DFT results

Within r²SCAN, wurtzite CdO (space group P6_3mc, #186) is found to have a Vzz(Cd) of 2.99 ×10²¹ V/m², an asymmetry parameter of the electric field gradient at Cd of 0.00, a Vzz(O) of -1.05 ×10²¹ V/m², an asymmetry parameter of the electric field gradient at O of 0.00, an O quadrupolar coupling constant CQ (absolute value) of 0.647 MHz and a highest nuclear quadrupole resonance frequency of oxygen of 0.194 MHz. Within r²SCAN, Hf3CP2 (space group P-3m1) is found to have a Vzz(C) of -0.07 ×10²¹ V/m², an asymmetry parameter of the electric field gradient at C of 0.00, a Vzz(P) of 0.15 ×10²¹ V/m² and an asymmetry parameter of the electric field gradient at P of 0.00. Within r²SCAN+U, TiV3(PO4)6 (space group R3) is found to have a Vzz(Ti) of 0.91 ×10²¹ V/m², an asymmetry parameter of the electric field gradient at Ti of 0.00, a Ti quadrupolar coupling constant CQ (absolute value) of 5.41 MHz and a highest nuclear quadrupole resonance frequency of titanium of 1.16 MHz. Within r²SCAN+U, bavsiite (BaVSi2O7) is found to have a Vzz(Ba) of 1.15 ×10²¹ V/m², an asymmetry parameter of the electric field gradient at Ba of 0.00, a Ba quadrupolar coupling constant CQ (absolute value) of 6.59 MHz, a highest nuclear quadrupole resonance frequency of barium of 3.29 MHz, a Vzz(V) of 10.9 ×10²¹ V/m² and an asymmetry parameter of the electric field gradient at V of 0.00. monoclinic CaNpVO6 (space group P2_1/c, #14) was studied in r²SCAN+U, where its Vzz(Ca) equals -2.20 ×10²¹ V/m², its asymmetry parameter of the electric field gradient at Ca equals 0.88, its Ca quadrupolar coupling constant CQ (absolute value) equals 2.17 MHz, its highest nuclear quadrupole resonance frequency of calcium equals 0.425 MHz, its Vzz(V) equals -7.30 ×10²¹ V/m² and its asymmetry parameter of the electric field gradient at V equals 0.52. orthorhombic C6H6CrN4S2 (space group P2_12_12_1, #19) was studied in r²SCAN+rVV10, where its Vzz(Cr) equals 0.54 ×10²¹ V/m², its asymmetry parameter of the electric field gradient at Cr equals 0.69, its Cr quadrupolar coupling constant CQ (absolute value) equals 1.96 MHz and its highest nuclear quadrupole resonance frequency of chromium equals 1.05 MHz. Within r²SCAN, tetragonal Ca2Ru2SnSi (space group P4mm, #99) is found to have a Vzz(Ru) of 7.82 ×10²¹ V/m², an asymmetry parameter of the electric field gradient at Ru of 0.18, a Ru quadrupolar coupling constant CQ (absolute value) of 86.9 MHz, a highest nuclear quadrupole resonance frequency of ruthenium of 25.9 MHz, a Vzz(Sn) of -4.27 ×10²¹ V/m² and an asymmetry parameter of the electric field gradient at Sn of 0.00. monoclinic Mg3ZnV8O16 (space group C2, #5) was studied in r²SCAN+U, where its Vzz(Zn) equals -0.20 ×10²¹ V/m², its asymmetry parameter of the electric field gradient at Zn equals 0.99, its Zn quadrupolar coupling constant CQ (absolute value) equals 0.595 MHz and its highest nuclear quadrupole resonance frequency of zinc equals 0.158 MHz.